DFT results

- NbMoO4 (I-4m2, #119), (100) surface, 6.0 Å thick: PBEsol+DMFT electronic specific-heat coefficient γ 16.026 mJ/(mol K²)